Q: What does DFT-LDA give for YScTe4 (C2/c) (remark: doubtful: it includes the strain energy of another functional's geometry)?
A: The formation energy is -1.12 eV per atom.

Q: What does r²SCAN give for Na2Pb2OsO6 (C2/m)?
A: The sizes of spin moments (with spin-orbit coupling, Os) is 0.89 μB and the net spin moment (with spin-orbit coupling) is 1.88 μB per formula unit.